Computed values

## triclinic copper metavanadate (P-1)
DFT-PBEsol results
unit cell volume (9 atoms): 113.9 Å³

## Cu7O3 (Pmmm)
DFT-r2SCAN results
unit cell volume (80 atoms): 882.4 Å³

## trigonal Cu<sub>2</sub>AlSi<sub>2</sub> (P-3m1)
DFT-HSE06 results
volume of the unit cell (5 atoms): 74.12 Å³

## trigonal TiPtZn (P-3m1)
DFT-PBEsol results
unit cell volume (6 atoms): 89.84 Å³

## orthorhombic GeSiO<sub>4</sub> (Pmma)
SevenNet-0 (machine-learned potential) results
unit cell volume: 229.5 Å³
number of formula units Z: 2

## tetragonal K<sub>2</sub>MnBr<sub>6</sub> (P4/mnc)
r2SCAN+rVV10 results
unit cell volume: 521.5 Å³
number of atoms in the cell: 18
volume per atom: 28.97 Å³

## Ca2Rh3Pd (R-3m)
DFT-HSE06 results
unit cell volume (hexagonal axes, Z = 3): 320.4 Å³

## orthorhombic TiW<sub>3</sub> (Immm)
DFT-r2SCAN results
volume of the unit cell (Z = 2): 126.7 Å³
volume per atom: 15.84 Å³

## orthorhombic Ti<sub>6</sub>WCo<sub>5</sub> (Immm)
DFT-PBEsol results
conventional cell volume (Z = 2): 314.8 Å³

## anglesite (lead(II) sulfate)
vdW-DF2 results
unit-cell volume: 344.9 Å³
number of atoms in the cell: 24

## D022 VNi3 (I4/mmm)
SevenNet-0 (machine-learned potential) results
volume of the conventional unit cell: 89.31 Å³
number of formula units Z: 2

## triclinic Sc<sub>5</sub>AsS<sub>6</sub> (P-1)
DFT-r2SCAN results
unit cell volume: 511.4 Å³
number of atoms in the cell: 24

## monoclinic Cs<sub>2</sub>Li<sub>3</sub>I<sub>5</sub> (C2/m)
DFT-HSE06 results
unit cell volume (20 atoms): 796.8 Å³
volume per atom: 39.84 Å³

## trigonal GaAlAsSb (P3m1)
DFT-PBEsol results
conventional cell volume: 102.8 Å³
number of atoms in the cell: 4
volume per atom: 25.71 Å³

## tetragonal LaRh<sub>2</sub>InPb (I4mm)
DFT-PBE results
unit cell volume: 237.0 Å³
number of atoms in the cell: 10
volume per atom: 23.70 Å³

## rhombohedral MgCdZnSe<sub>3</sub> (R3m)
r2SCAN+rVV10 results
cell volume (hexagonal axes, 18 atoms): 460.4 Å³

## K2Au2SnS4 (P-1)
B3LYP results
unit cell volume (Z = 2): 644.8 Å³

## orthorhombic TiPtSi<sub>2</sub> (Pmn2<sub>1</sub>)
DFT-PBE results
volume of the unit cell: 116.9 Å³
number of atoms in the cell: 8
volume per atom: 14.62 Å³

## cubic Y<sub>4</sub>ZrRh<sub>6</sub>Ge<sub>6</sub> (Im-3m)
DFT-r2SCAN results
unit cell volume (34 atoms): 614.4 Å³

## CaPtGe (Pnma)
DFT-r2SCAN results
unit cell volume (Z = 4): 235.3 Å³

## AlGaPbBr6 (R3)
DFT (LDA) results
volume of the unit cell (hexagonal axes): 790.5 Å³
number of atoms in the cell: 27

## rhombohedral NaLi<sub>2</sub>Ac<sub>3</sub>Sb<sub>3</sub>H<sub>3</sub> (R3)
DFT-PBEsol results
volume of the unit cell (hexagonal axes): 759.0 Å³
number of atoms in the cell: 36

## cubic Pt<sub>3</sub>InC (Pm-3m)
WC results
unit cell volume (5 atoms): 74.48 Å³

## orthorhombic Fe<sub>3</sub>CoNi<sub>2</sub> (Pmmm)
DFT-PBE results
volume of the conventional unit cell (Z = 1): 67.98 Å³